At the r2SCAN meta-GGA level, BaSiBi (P1̄, triclinic) shows a cell volume V of 859.4 Å³ and a number of atoms in the cell of 24.
At the r²SCAN+rVV10 level, CsLiSnAs₂ (C2/m, monoclinic) shows a cell volume V of 609.0 Å³ and a number of atoms in the cell of 20.
According to r²SCAN+D3(BJ), TiSn₂PtSe₈ (P2/m, monoclinic) has a cell volume V (12 atoms) of 292.4 Å³.
According to r2SCAN meta-GGA, SnV2O6 (C2/c) has a cell volume V of 408.6 Å³, a number of formula units Z of 4 and a volume per atom of 11.35 Å³.